DFT results

BaScGe in P4/nmm | r2SCAN | permittivity at 633 nm (ε1): 13 | permittivity at 633 nm (ε2): 12
HoRhSn in P-62m | r2SCAN | permittivity at 633 nm (ε1): 9.2 | permittivity at 633 nm (ε2): 15
Mo2Co in I4/mcm | r2SCAN | permittivity at 633 nm (ε1): 3.9 | permittivity at 633 nm (ε2): 37
AuSc4SeS2 in P2/m | r2SCAN | permittivity at 633 nm (ε1): -3.5 | permittivity at 633 nm (ε2): 14